{"compound": "BaSn3S4", "space_group": "#6", "method": "full matrix elements in PBEsol, on HSE06's bands", "mobility of holes computed using the full matrix elements [cm²/Vs]": 43}